Calculated properties

Compound & Space group & Functional & Remark & Result \\
\hline
AlBa$_2$Ga$_3$Te$_8$ & P$\bar{4}$2m & HISS & - & unit cell volume 494.8 Å³; number of formula units Z 1 \\
Fe15O16 & P-1 & r²SCAN+U+rVV10 & - & conventional cell volume (31 atoms) 324.3 Å³; volume per atom 10.46 Å³ \\
AsCa$_2$K$_2$P & P4mm & DFT-r2SCAN & - & unit-cell volume 194.4 Å³; number of atoms in the cell 6; volume per atom 32.39 Å³ \\
CuMnO$_4$V & Cmcm & PBE+U & - & volume of the unit cell (28 atoms) 339.4 Å³ \\
AuPS2 & Cm & rev-vdW-DF2 & - & cell volume (Z = 2) 174.5 Å³ \\
Cu$_3$NiPt$_2$ & Pmmm & DFT-r2SCAN & - & conventional cell volume (Z = 1) 76.40 Å³; volume per atom 12.73 Å³ \\
BaCl$_6$Cu$_2$Tl & C2/c & r²SCAN+U+rVV10 & - & conventional cell volume 1118 Å³; number of atoms in the cell 40 \\
Ag$_2$GeS$_3$ & Cmc2$_1$ & revPBE & - & unit cell volume (Z = 4) 572.2 Å³ \\
Sr2HfTiO6 & Pmm2 & DFT-PBEsol & - & unit-cell volume 130.4 Å³; number of formula units Z 1 \\
Au$_4$HfHg & C2/m & DFT-r2SCAN & doubtful: it relaxed to a cell whose proportions differ from the given one's by over 8% & cell volume (12 atoms) 227.2 Å³; volume per atom 18.94 Å³ \\
CaLiN & P4$_2$/mmc & DFT-r2SCAN & - & conventional cell volume (Z = 2) 91.74 Å³ \\
GeSc$_2$Te$_4$ & C2/m & r²SCANh & - & volume of the unit cell 419.4 Å³; number of atoms in the cell 14 \\
Ge$_4$Ho$_3$Pd$_4$ & Immm & DFT-r2SCAN & - & unit-cell volume (Z = 2) 404.8 Å³ \\
InScTe$_2$ & C2/m & BEEF-vdW & - & cell volume V 258.8 Å³; number of formula units Z 2; volume per atom 32.35 Å³ \\
AuRhSr$_3$ & P2$_1$/c & DFT-r2SCAN & - & cell volume V (20 atoms) 632.4 Å³ \\
Hf2CoCuSn2 & I-42d & DFT-r2SCAN & - & unit-cell volume 454.1 Å³; number of formula units Z 4 \\
Cr$_2$Si$_2$Y & I4/mmm & DFT-r2SCAN & - & unit cell volume 169.6 Å³; number of atoms in the cell 10; volume per atom 16.96 Å³ \\
Mn3Pt & R-3m & DFT-PBEsol & - & unit-cell volume (hexagonal axes, Z = 3) 139.0 Å³ \\
NbRh & Pmma & DFT-r2SCAN & - & conventional cell volume 187.7 Å³; number of formula units Z 6 \\
CdPdRhZn & F$\bar{4}$3m & r²SCAN+rVV10 & - & volume of the unit cell 238.4 Å³; number of formula units Z 4; volume per atom 14.90 Å³ \\
PdNi3Ge2Si2 & Pm & MS2 & - & unit cell volume 105.3 Å³; number of atoms in the cell 8 \\
Cl$_4$Si & I$\bar{4}$3m & r²SCAN+rVV10 & - & unit cell volume 314.9 Å³; number of formula units Z 2 \\
Pb7Sn24BTe32 & R3m & HSEsol & - & unit cell volume (hexagonal axes) 6134 Å³; number of formula units Z 3; volume per atom 31.95 Å³ \\
GeO$_8$SiSn$_2$ & Cmmm & DFT-PBEsol & - & volume of the conventional unit cell (24 atoms) 248.7 Å³; volume per atom 10.36 Å³ \\
Al$_2$Ti & I4$_1$/amd & EAM (force field) & - & conventional cell volume 398.4 Å³; number of formula units Z 8 \\
Cs$_2$CuP$_2$Sc & P$\bar{4}$m2 & r²SCAN+rVV10 & - & unit cell volume (Z = 1) 162.1 Å³ \\
CoNi4Si10 & I4/mmm & DFT-PBE & - & unit cell volume (30 atoms) 397.7 Å³; volume per atom 13.26 Å³ \\
Pd6TlSb & P4/mmm & N12 & - & unit cell volume (Z = 1) 129.2 Å³ \\
Rb$_2$Nd(NO$_3$)$_5$·4H$_2$O & Cc & DFT-r2SCAN & - & volume of the unit cell (Z = 4) 1708 Å³; volume per atom 12.20 Å³ \\
GdIn$_3$Pd$_2$ & P6/mmm & DFT-PBEsol & - & cell volume V (6 atoms) 125.5 Å³ \\
Cd$_3$HgS$_4$ & P$\bar{4}$3m & r²SCAN+rVV10 & - & unit cell volume 201.2 Å³; number of atoms in the cell 8 \\
C$_{20}$CuHf$_8$Nb$_4$S$_{16}$Ti$_{20}$ & P3m1 & DFT-r2SCAN & - & unit cell volume 928.7 Å³; number of formula units Z 1; volume per atom 13.46 Å³ \\